Simulation summary

Calculations on the ErSi–AlAs (001) interface with r2SCAN with HSE06 band edges (remark: this method failed a lab check: a barrier's change between two contacts on one III–V crystal; this method failed a lab check: a barrier's change between two nitrides or other such compounds on Si or Ge; 4f levels left out) yield an n-type SBH of 0.08 eV and a p-type SBH of 1.91 eV. With r2SCAN, we obtain for Y3Ge2Se (Immm, orthorhombic) a PDOS(EF) of yttrium 4d orbitals per eV per atom of Y of 0.34, a PDOS(EF) of germanium 4s orbitals per eV per atom of Ge of 0.005, a PDOS(EF) of germanium 4p orbitals per eV per atom of Ge of 0.67 and a PDOS(EF) of selenium 4p orbitals per eV per atom of Se of 0.094.